| Compound | Symmetry | System | Theory | Result |
|---|---|---|---|---|
| A15 Ti3Hg | Pm-3n | start: r²SCAN | G0W0 from r2SCAN | G0W0 quasiparticle lifetime of electrons 2 eV above the Fermi level 3.3 fs; hot-electron inelastic mean free path at 2 eV calculated with G0W0 0.7 nm; G0W0 hole lifetime at 2 eV 2.3 fs; hole IMFP at 2 eV (G0W0) 0.8 nm; hot-electron inelastic mean free path at 5 eV calculated with G0W0 0.4 nm |
| Ba2S | P4/nmm, no. 129 | - | G0W0 from r2SCAN | G0W0 quasiparticle lifetime of electrons 2 eV above the Fermi level 2.0 fs; hot-electron inelastic mean free path at 2 eV calculated with G0W0 0.7 nm; hot-electron inelastic mean free path at 5 eV calculated with G0W0 0.3 nm; G0W0 hole lifetime at 2 eV 0.6 fs; hole IMFP at 2 eV (G0W0) 0.2 nm |
| shandite-type Ni3Tl2S2 | - | - | G0W0 from r2SCAN | G0W0 quasiparticle lifetime of electrons 2 eV above the Fermi level 5.4 fs; hot-electron inelastic mean free path at 2 eV calculated with G0W0 3.7 nm; hot-electron inelastic mean free path at 5 eV calculated with G0W0 1.1 nm; G0W0 hole lifetime at 2 eV 1.9 fs; hole IMFP at 2 eV (G0W0) 0.213 nm |
| Cd3In | R-3m, no. 166 | - | G0W0 from r2SCAN | G0W0 quasiparticle lifetime of electrons 2 eV above the Fermi level 15.2 fs; hot-electron inelastic mean free path at 2 eV calculated with G0W0 23.3 nm; hot-electron inelastic mean free path at 5 eV calculated with G0W0 4.6 nm; G0W0 hole lifetime at 2 eV 9.8 fs; hole IMFP at 2 eV (G0W0) 14.0 nm |
| TlBi3 | Im-3m, no. 229 | - | G0W0 from r2SCAN | G0W0 quasiparticle lifetime of electrons 2 eV above the Fermi level 6.2 fs; hot-electron inelastic mean free path at 2 eV calculated with G0W0 8.2 nm; hot-electron inelastic mean free path at 5 eV calculated with G0W0 2.5 nm; G0W0 hole lifetime at 2 eV 4.3 fs; hole IMFP at 2 eV (G0W0) 4.4 nm |
| C49 TiSi2 | - | - | G0W0 from r2SCAN | G0W0 quasiparticle lifetime of electrons 2 eV above the Fermi level 8.6 fs; hot-electron inelastic mean free path at 2 eV calculated with G0W0 2.7 nm; hot-electron inelastic mean free path at 5 eV calculated with G0W0 1.0 nm; G0W0 hole lifetime at 2 eV 11.5 fs; hole IMFP at 2 eV (G0W0) 6.18 nm |
| rock-salt YTe | - | - | G0W0 from r2SCAN | G0W0 quasiparticle lifetime of electrons 2 eV above the Fermi level 2.9 fs; hot-electron inelastic mean free path at 2 eV calculated with G0W0 1.4 nm; hot-electron inelastic mean free path at 5 eV calculated with G0W0 0.7 nm |
| In2BiTe | R-3m, no. 166 | start: r²SCAN | G0W0 from r2SCAN | G0W0 quasiparticle lifetime of electrons 2 eV above the Fermi level 10.3 fs; hot-electron inelastic mean free path at 2 eV calculated with G0W0 8.7 nm; G0W0 hole lifetime at 2 eV 6.2 fs; hole IMFP at 2 eV (G0W0) 4.3 nm; hot-electron inelastic mean free path at 5 eV calculated with G0W0 2.7 nm |
| Li2CuSn | F-43m, no. 216 | - | G0W0 from r2SCAN | G0W0 quasiparticle lifetime of electrons 2 eV above the Fermi level 9.3 fs; hot-electron inelastic mean free path at 2 eV calculated with G0W0 6.4 nm; hot-electron inelastic mean free path at 5 eV calculated with G0W0 2.9 nm; G0W0 hole lifetime at 2 eV 6.1 fs; hole IMFP at 2 eV (G0W0) 2.8 nm |